With r2SCAN, we obtain for CaAg2CuF6 (space group P21/c) a single-crystal elastic constant C11 of 99.9 GPa, a single-crystal elastic constant C12 of 70.9 GPa, a single-crystal elastic constant C13 of 59.0 GPa, a single-crystal elastic constant C22 of 107 GPa, a single-crystal elastic constant C23 of 53.0 GPa and a single-crystal elastic constant C33 of 84.3 GPa. With r2SCAN, we obtain for La2PtCu (space group Pmc21) a single-crystal elastic constant C44 of 13.6 GPa, a single-crystal elastic constant C55 of 14.6 GPa and a single-crystal elastic constant C66 of 21.1 GPa.